Computed values

BaZn2F7 (No. 65) was studied in r2SCAN, where its modulus of the zinc nuclear quadrupole coupling e²Qq/h equals 3.47 MHz and its highest-frequency Zn NQR line equals 0.939 MHz. Zr2Ni4GaSb (No. 164) was studied in r2SCAN, where its modulus of the gallium nuclear quadrupole coupling e²Qq/h equals 51.0 MHz, its highest-frequency Ga NQR line equals 25.5 MHz, its electric field gradient Vzz at Sb equals 7.48 ×10²¹ V/m², its asymmetry parameter η of the Sb EFG tensor equals 0.00, its modulus of the antimony nuclear quadrupole coupling e²Qq/h equals 98.2 MHz and its highest-frequency Sb NQR line equals 29.5 MHz. Ra2YRuO6 (No. 225) was studied in r2SCAN, where its modulus of the ruthenium nuclear quadrupole coupling e²Qq/h equals 0.350 MHz, its highest-frequency Ru NQR line equals 0.105 MHz, its electric field gradient Vzz at O equals 5.86 ×10²¹ V/m², its asymmetry parameter η of the O EFG tensor equals 0.03, its modulus of the oxygen nuclear quadrupole coupling e²Qq/h equals 3.63 MHz and its highest-frequency O NQR line equals 1.09 MHz. BaVSe3 (No. 11) was studied in r2SCAN+rVV10, where its modulus of the vanadium nuclear quadrupole coupling e²Qq/h equals 9.87 MHz and its highest-frequency V NQR line equals 2.12 MHz. Within r2SCAN+rVV10, RbLiOsBr6 (No. 149) is found to have a modulus of the lithium nuclear quadrupole coupling e²Qq/h of 0.016 MHz, a highest-frequency Li NQR line of 0.008 MHz, an electric field gradient Vzz at Br of 38.2 ×10²¹ V/m², an asymmetry parameter η of the Br EFG tensor of 0.20, a modulus of the bromine nuclear quadrupole coupling e²Qq/h of 285 MHz and a highest-frequency Br NQR line of 144 MHz. BaMnSnF6 (No. 143) was studied in r2SCAN+U, where its modulus of the manganese nuclear quadrupole coupling e²Qq/h equals 49.0 MHz, its highest-frequency Mn NQR line equals 14.7 MHz, its electric field gradient Vzz at Sn equals -14.6 ×10²¹ V/m² and its asymmetry parameter η of the Sn EFG tensor equals 0.00. Within r2SCAN, La2Zn2In (No. 65) is found to have a modulus of the zinc nuclear quadrupole coupling e²Qq/h of 13.4 MHz, a highest-frequency Zn NQR line of 3.74 MHz, an electric field gradient Vzz at In of 10.3 ×10²¹ V/m², an asymmetry parameter η of the In EFG tensor of 0.26, a modulus of the indium nuclear quadrupole coupling e²Qq/h of 193 MHz and a highest-frequency In NQR line of 32.0 MHz. Ga2Al (C2/m) was studied in r2SCAN, where its modulus of the aluminum nuclear quadrupole coupling e²Qq/h equals 0.938 MHz and its highest-frequency Al NQR line equals 0.270 MHz. Within r2SCAN, Rb2MgBe2Se4 (C2/m) is found to have a modulus of the magnesium nuclear quadrupole coupling e²Qq/h of 11.3 MHz, a highest-frequency Mg NQR line of 3.40 MHz, an electric field gradient Vzz at Be of -0.26 ×10²¹ V/m², an asymmetry parameter η of the Be EFG tensor of 0.17, a modulus of the beryllium nuclear quadrupole coupling e²Qq/h of 0.331 MHz and a highest-frequency Be NQR line of 0.166 MHz. Within r2SCAN, rhombohedral BaBiO3 is found to have a modulus of the oxygen nuclear quadrupole coupling e²Qq/h of 6.67 MHz and a highest-frequency O NQR line of 2.00 MHz. MgV2O2(BO3) (No. 55) was studied in r2SCAN+U, where its modulus of the boron nuclear quadrupole coupling e²Qq/h equals 2.67 MHz and its highest-frequency B NQR line equals 1.34 MHz. Within r2SCAN, TaMnAl2 (No. 99) is found to have a modulus of the manganese nuclear quadrupole coupling e²Qq/h of 14.9 MHz and a highest-frequency Mn NQR line of 4.46 MHz. Bi2MgHfO6 (No. 14) was studied in r2SCAN, where its modulus of the magnesium nuclear quadrupole coupling e²Qq/h equals 1.65 MHz, its highest-frequency Mg NQR line equals 0.441 MHz, its electric field gradient Vzz at Hf equals 2.76 ×10²¹ V/m², its asymmetry parameter η of the Hf EFG tensor equals 0.76, its modulus of the hafnium nuclear quadrupole coupling e²Qq/h equals 225 MHz and its highest-frequency Hf NQR line equals 45.2 MHz. ScBC (P63/mmc) was studied in r2SCAN, where its modulus of the boron nuclear quadrupole coupling e²Qq/h equals 0.285 MHz, its highest-frequency B NQR line equals 0.142 MHz and its electric field gradient Vzz at C equals -0.02 ×10²¹ V/m². Within r2SCAN+rVV10, Y8PdGe3Te4 (No. 166) is found to have a modulus of the germanium nuclear quadrupole coupling e²Qq/h of 7.49 MHz and a highest-frequency Ge NQR line of 1.15 MHz. Within r2SCAN+U, KMnAmWO6 (No. 4) is found to have a modulus of the manganese nuclear quadrupole coupling e²Qq/h of 5.04 MHz, a highest-frequency Mn NQR line of 1.41 MHz, an electric field gradient Vzz at W of 4.95 ×10²¹ V/m² and an asymmetry parameter η of the W EFG tensor of 0.32.